crystal; symmetry; theory; result
Cd4MgTe5; R3m, rhombohedral; PET-MAD-S 1.6+D3(BJ) (machine-learned potential); conventional cell volume (hexagonal axes, 30 atoms) 1026 Å³
CaPtNiSi2; I-4m2, tetragonal; LDA; cell volume (10 atoms) 157.1 Å³